Simulation summary

compound & space group & case & theory & result \\
\hline
TiNbMoCu5 & P4/mmm & - & SOGGA & formation energy 0.06 eV per atom \\
pyrite-type PdN2 & Pa-3 & holes & HSE06+SOC & highest power factor over relaxation time (300 K) 130 ×10¹⁰ W/(m K² s); highest power factor over relaxation time (600 K) 340 ×10¹⁰ W/(m K² s); highest power factor over relaxation time (900 K) 460 ×10¹⁰ W/(m K² s) \\
antiperovskite Sm$_{3}$AlC & - & - & r2SCAN & states at the Fermi level per eV per atom of its element (Sm 5d) 0.21; states at the Fermi level per eV per atom of its element (Al 3p) 0.24; states at the Fermi level per eV per atom of its element (C 2p) 0.37 \\
Ti$_{6}$Fe$_{7}$Al$_{16}$ & Fm$\bar{3}$m & (111) surface & r2SCAN & surface energy 1.94 J/m² \\
Tl$_{2}$CrF$_{6}$ & P$\bar{3}$m1 & - & r2SCAN+U shifted to the HSE06 gap & refractive index at 589 nm (across c) 1.89; refractive index at 589 nm (along c) 1.86 \\
TlDyS$_{2}$ & R$\bar{3}$m & holes & HSE06 & Seebeck coefficient at 900 K (doping 1e+18 per cm³) 514 μV/K; Seebeck coefficient at 900 K (doping 1e+19 per cm³) 318 μV/K; Seebeck coefficient at 900 K (doping 1e+20 per cm³) 144 μV/K \\
Hf$_{4}$ZrN$_{4}$ & I4/m & - & PET-MAD-S 1.6 (machine-learned potential) & volume 13.0 Å³ per atom \\
Y$_{3}$Zr$_{2}$Sb$_{3}$ & P6$_{3}$/mcm & - & r2SCAN+rVV10 & mean interband ε2 from 800 to 2500 nm 23 \\